- MnNiZn₂ (Fm-3m, No. 225): r2SCAN ωp 6.57 eV, RMS Fermi velocity 7.65 ×10⁵ m/s, λ × ρ0 9.13 ×10⁻¹⁶ Ω m², spin polarization of the current 54 %
- AuIn₂Zr (P4/mmm, No. 123): r2SCAN average QTAIM atomic volume of Zr 15.9 Å^3, average QTAIM atomic volume of Au 24.7 Å^3, average QTAIM atomic volume of In 20.9 Å^3
- Ga₃Pt₂Rh₃ (Immm, No. 71): r2SCAN mean Bader charge on rhodium atoms -0.49 e, mean Bader charge on platinum atoms -0.38 e, mean Bader charge on gallium atoms 0.75 e
- monolayer ZrSe3 on Pt(111): r2SCAN+rVV10 (remark: the sheet didn't stay whole) energy per unit area to separate the interface into unrelaxed slabs 1.78 J/m², out-of-plane spacing between the 2D layer and the electrode 2.42 Å, contact work function 5.80 eV, vacuum level shift on adding the 2D layer -0.826 eV
- Ru₃Si₂W (P4/mmm, No. 123): PET-OMat-S (machine-learned potential) (remark: without LO-TO splitting) top zone-centre optical mode 410 cm⁻¹
- UNI (P4/nmm): HSE06+D3(BJ) (remark: doubtful) calculated bandgap energy 0.80 eV
- VWMoCr (F-43m): r2SCAN reflectivity (450 nm) 57 %, reflectivity (550 nm) 58 %, reflectivity (633 nm) 61 %, reflectivity (650 nm) 61 %
- Ba₃O₄P₂Se₄ (P-1, No. 2), hole carriers: r2SCAN with spin–orbit coupling S at carrier concentration 1e+18 cm⁻³ and T = 900 K 628 μV K⁻¹, S at carrier concentration 1e+19 cm⁻³ and T = 900 K 430 μV K⁻¹, S at carrier concentration 1e+20 cm⁻³ and T = 900 K 235 μV K⁻¹, S at carrier concentration 1e+21 cm⁻³ and T = 900 K 75 μV K⁻¹
- Au₃Cu₁₃ (Amm2, No. 38): PBEsol near-Fermi-level density of states (DOS, window half-width ≈ 0.4 eV) 0.296 states/eV per atom
- MgRh₂Zn₃ (P2₁/m, No. 11): r2SCAN EFG tensor eigenvalue Vzz for Mg 1.92 ×10²¹ V/m², asymmetry parameter of the electric field gradient at Mg 0.15, Mg quadrupolar coupling magnitude 9.24 MHz, highest pure quadrupole resonance frequency of magnesium 2.76 MHz
- V9S8 (P1): r2SCAN effective electron mass at 23° to the ab-plane normal 3.5 m0, electron m* at 22° relative to the a axis 5.6 m0
- Cmcm CaSO4(100) on I41/amd TbVO4(100): r2SCAN+rVV10 work of separation 1.20 J/m², smallest cross-interface atomic separation 2.29 Å, interface dipole barrier -0.191 eV
- CdMgTe₄Zn₂ (I-42m, No. 121): r2SCAN+rVV10 (remark: without LO-TO splitting) top zone-centre optical mode 274 cm⁻¹
- Rb3Dy3US8 (R-3m): r2SCAN+rVV10 average QTAIM atomic volume of Rb 27.9 Å^3, average QTAIM atomic volume of Dy 15.8 Å^3, average QTAIM atomic volume of U 19.5 Å^3, average QTAIM atomic volume of S 33.1 Å^3
- Al₂N₄SiZn (P2₁, No. 4), (102) slab: r2SCAN surface energy per unit area 2.12 J/m²
- Se₃Zr (P2₁/m, No. 11), electrons in the conduction band: HSE06 with spin–orbit coupling S at carrier concentration 1e+18 cm⁻³ and T = 600 K -628 μV K⁻¹, S at carrier concentration 1e+19 cm⁻³ and T = 600 K -430 μV K⁻¹, S at carrier concentration 1e+20 cm⁻³ and T = 600 K -237 μV K⁻¹, S at carrier concentration 1e+21 cm⁻³ and T = 600 K -88 μV K⁻¹
- Ca₄P₄Si (P4₂/nmc, No. 137), at 600 K: r2SCAN median mean free path of heat carriers 20 nm, median phonon group velocity (heat-carrying modes) 3.6 km/s, median relaxation time of heat-carrying phonons 4.7 ps
- Y6IrCu2 (Immm): r2SCAN average QTAIM atomic volume of Y 20.4 Å^3, average QTAIM atomic volume of Ir 41.7 Å^3, average QTAIM atomic volume of Cu 26.5 Å^3
- Bi₂In₆Ni (P-62m, No. 189): PET-OMat-S (machine-learned potential) polycrystalline shear modulus in the Voigt-Reuss-Hill approximation 12.62 GPa, VRH-averaged elastic modulus E 34.74 GPa, stiffness matrix element C11 66.46 GPa, stiffness matrix element C12 50.66 GPa, stiffness matrix element C13 30.23 GPa, stiffness matrix element C33 69.77 GPa
- BMnO₃ (C2/c, No. 15): r2SCAN+U cell volume per atom 9.2 Å³ per atom
- CdCu₂Se₂SnTe₂ (Fmm2, No. 42), electrons in the conduction band: HSE06 with spin–orbit coupling S at carrier concentration 1e+18 cm⁻³ and T = 900 K -192 μV K⁻¹, S at carrier concentration 1e+19 cm⁻³ and T = 900 K -253 μV K⁻¹, S at carrier concentration 1e+20 cm⁻³ and T = 900 K -117 μV K⁻¹
- cubic CuBr (110) deposited on tetragonal Bi₂O₂Se (103): r2SCAN+rVV10 with HSE06 band edges valence band offset ΔEv (positive if lower in the substrate) 0.56 eV
- F₄NaSc (P3₁, No. 144): r2SCAN mean Bader charge on sodium atoms 0.92 e, mean Bader charge on scandium atoms 2.26 e, mean Bader charge on fluorine atoms -0.80 e
- CoO₄S (I-4, No. 82): r2SCAN+U average QTAIM atomic volume of Co 11.9 Å^3, average QTAIM atomic volume of S 3.5 Å^3, average QTAIM atomic volume of O 17.6 Å^3
- AgInSe₂ (P3m1, No. 156): r2SCAN+rVV10 abs. cross section per particle volume (small sphere in water, 400–700 nm) 5.6 μm²/μm³, abs. cross section per particle volume (small sphere in water, 700–1350 nm) 2.0 μm²/μm³
- LaPdAl (Pbcm): r2SCAN calculated bandgap energy 0.00 eV
- AlGeSe (P-3m1): r2SCAN+rVV10 ρ 4.09 g cm⁻³, crystal binding energy relative to isolated atoms 4.08 eV atom⁻¹
- tetragonal ScPO₄ (110) covered by orthorhombic SrSn (010): r2SCAN+rVV10 (remark: this method failed a lab check: work of separation) work of separation 0.898 J/m²
- Al₂Ga₄Sr (Immm, No. 71): r2SCAN mean Bader charge on strontium atoms 1.32 e, mean Bader charge on gallium atoms -0.90 e, mean Bader charge on aluminum atoms 1.15 e
- FeK₃O₃ (C2/m, No. 12), (001) slab, terminated by half a layer of K, with K beneath: r2SCAN+U (remark: The ionisation energy lies outside the usual range, so it may be wrong) mean in-plane tensile surface stress 0.1 N/m
- Y3ReO8 (P21/c): HSE06 calculated bandgap energy 3.02 eV
- HfMoTc₂ (Fm-3m, No. 225): r2SCAN bulk modulus B 247 GPa